TiWAl2 (I4/mmm)
functional: EAM (force field)
unit cell volume (8 atoms): 138.4 Å³

Zr2NiSi (Pmma)
functional: DFT-PBEsol
unit cell volume (Z = 2): 134.9 Å³
volume per atom: 16.86 Å³